Computed values

Sr3Be3SbAs2H3 (space group R3) by r2SCAN+D3(BJ)-ATM (remark: doubtful: it includes the strain energy of another functional's geometry) → enthalpy of mixing ΔH_mix from the P3m1 end members SrBeAsH and SrBeSbH 8.596 meV/atom